{"formula": "AgHgSBr", "sg": "Pmma", "case": "electrons as charge carriers", "xc": "r2SCAN with spin–orbit coupling", "Seebeck coefficient at 300 K (doping 1e+18 per cm³) [μV/K]": -353, "Seebeck coefficient at 300 K (doping 1e+19 per cm³) [μV/K]": -168, "Seebeck coefficient at 300 K (doping 1e+20 per cm³) [μV/K]": -47}
{"formula": "15R-zinc monosulfide", "case": "holes", "xc": "r2SCAN with spin–orbit coupling", "Seebeck coefficient at 300 K (doping 1e+18 per cm³) [μV/K]": 554, "Seebeck coefficient at 300 K (doping 1e+19 per cm³) [μV/K]": 359, "Seebeck coefficient at 300 K (doping 1e+20 per cm³) [μV/K]": 179, "Seebeck coefficient at 300 K (doping 1e+21 per cm³) [μV/K]": 60}